{"formula": "phosphorus–magnesium defect pair in the Al6Ga30N36 lattice", "xc": "VASP (HSE06 on PBE+U geometries)", "level above the valence edge [eV]": 1.274, "DLTS peak temperature [K]": 700, "luminescence energy [eV]": 2.03, "radiative electron capture coefficient [10⁻¹³ cm³/s]": 0.868}
{"formula": "calcium in a 200 nm film of Ga21In15N36 with a doping density of 4×10^16 cm^-3", "xc": "VASP (PBE+U)", "level above the valence edge [eV]": 0.4558, "log10 of the dark current [A/cm²]": -26.3}
{"formula": "As in Al16Ga20N36", "xc": "VASP (PBE+U)", "level above the valence edge [eV]": 0.4240, "barrier to hole capture [eV]": 0.0212, "log10 of the hole capture coefficient [cm³/s]": -6.27, "DLTS peak temperature [K]": 199}
{"formula": "30-nm-thick Ba-doped Ga25In11N36", "xc": "VASP (PBE+U)", "level above the valence edge [eV]": 0.9954, "barrier to electron capture [eV]": 0.323, "log10 of the SRH lifetime [s]": -6.06, "log10 of the internal quantum efficiency at 10 A/cm² [%]": 1.91}
{"formula": "barium–sulfur defect pair in the GaN lattice", "xc": "VASP (PBE+U)", "level above the valence edge [eV]": 1.101, "barrier to hole capture [eV]": 0.210, "log10 of the hole capture coefficient [cm³/s]": -9.65, "luminescence energy [eV]": 1.69}
{"formula": "Ca in 10 nm of Ga17In19N36", "xc": "VASP (PBE+U)", "level above the valence edge [eV]": 0.4944, "log10 of the SRH lifetime [s]": -6.73, "log10 of the internal quantum efficiency at 10 A/cm² [%]": 1.76}
{"formula": "C impurity in Al22Ga9In5N36", "xc": "HSE06 with charge correction, and PBE+U band edges corrected to HSE06", "level above the valence edge [eV]": 1.340}
{"formula": "Mg impurity in Al13Ga23N36", "xc": "VASP (PBE+U)", "level above the valence edge [eV]": 0.4290, "barrier to hole capture [eV]": 0.000873, "log10 of the hole capture coefficient [cm³/s]": -4.72, "DLTS peak temperature [K]": 174}